{"compound": "TiLi2S3", "space_group": "C2/c", "method": "DFT-r2SCAN", "volume of the conventional unit cell (Z = 4) [Å³]": 389.0, "volume per atom [Å³]": 16.21}
{"compound": "Al2RhIrRu2Ti2", "space_group": "I4mm", "method": "PET-MAD-S 1.6 (machine-learned potential)", "conventional cell volume (16 atoms) [Å³]": 224.8}
{"compound": "Cr2Mo2CN3", "space_group": "P3m1", "method": "DFT-PBE", "remark": "doubtful", "unit-cell volume [Å³]": 73.83, "number of formula units Z": 1}
{"compound": "AlGa2As2Sb", "space_group": "Imm2", "method": "DFT (LDA)", "unit cell volume (12 atoms) [Å³]": 289.8, "volume per atom [Å³]": 24.15}